Calculated properties

| Formula | Space group | Functional | Result |
|---|---|---|---|
| DyCu2Ga3 | #191 | r2SCAN | volume of the conventional unit cell 96.36 Å³; number of atoms in the cell 6; volume per atom 16.06 Å³ |
| SnBiSbS$_{4}$ | I$\bar{4}$m2, #119 | PBEsol | volume of the conventional unit cell 348.1 Å³; number of formula units Z 2 |
| CaB$_{2}$S$_{4}$ | I$\bar{4}$, #82 | r2SCAN+rVV10 | volume of the conventional unit cell (14 atoms) 246.5 Å³; volume per atom 17.61 Å³ |
| Ni$_{3}$SnN | Pm$\bar{3}$m, #221 | MACE-MPA-0 (machine-learned potential) | volume of the conventional unit cell (Z = 1) 59.54 Å³ |